Computed values

Task: estimate the r²SCAN result for ZrCo2Ge2 (space group I4/mmm).
Answer: Zr 4d contribution to N(E$_F$) in states per eV per Zr atom 0.68, Co 3d contribution to N(E$_F$) in states per eV per Co atom 0.67, Ge 4s contribution to N(E$_F$) in states per eV per Ge atom 0.018 and Ge 4p contribution to N(E$_F$) in states per eV per Ge atom 0.12

Q: What does r²SCAN give for intermetallic NaPd$_4$ (110) (space group I4/m, No. 87)?
A: The vacuum work function is 2.94 eV.

Task: estimate the r²SCAN result for CrMn2Rh (space group P4/mmm).
Answer: enthalpy of formation -0.33 eV per atom

Task: estimate the r²SCAN+rVV10 result for Al$_2$TeSe$_4$ (space group I4/m, No. 87).
Answer: cell volume per atom 25.9 Å³ per atom

Task: estimate the r²SCAN result for Ag$_2$MgSiS$_4$ (space group I$\bar{4}$, No. 82).
Answer: frequency of the strongest Raman-active phonon 396 1/cm, % of total integrated Raman intensity in the dominant peak 24, Raman efficiency of the strongest peak 400 ×10⁻⁹ per cm per sr, sum of the scattering efficiencies of all Raman lines 1700 ×10⁻⁹ per cm per sr and isotropic average of the electronic dielectric tensor 5.24

Task: estimate the r²SCAN result for intermetallic La$_2$Rh$_4$In$_3$ (space group Cmce, No. 64).
Answer: resistivity–mean free path product along the worst axis 38.5 ×10⁻¹⁶ Ω m²

Task: estimate the G0W0 with spin-orbit coupling result for RbSbSe$_2$ (space group P$\bar{1}$, No. 2).
Answer: computed electronic band gap 2.70 eV

Task: estimate the r²SCAN result for C15 CaNi2 (space group Fd-3m).
Answer: square root of the per-axis mean-square displacement (MSD) of Ca at 0 K 0.050 Å and square root of the per-axis mean-square displacement (MSD) of Ni at 0 K 0.044 Å

Task: estimate the r²SCAN+rVV10 result for MgSnGeBr$_6$ (space group P4$_2$nm, No. 102).
Answer: cell volume per atom 30.6 Å³ per atom

Task: estimate the r²SCAN+rVV10 result for C$_{13}$H$_{16}$F$_3$NO (space group P$\bar{1}$, No. 2).
Answer: absolute value of the nuclear quadrupole coupling constant of nitrogen 3.72 MHz and highest ν$_{NQR}$(N) 3.17 MHz

Q: What does r²SCAN give for intermetallic V$_5$Pt (space group C2/m, No. 12)?
A: The enthalpy of formation is -0.32 eV per atom.

Task: estimate the HSE06 result for intermetallic MoCu$_2$ (space group P6/mmm, No. 191).
Answer: minimum optical phonon frequency ω$_{min}$ at the Γ point (imaginary modes negative) 60.71 1/cm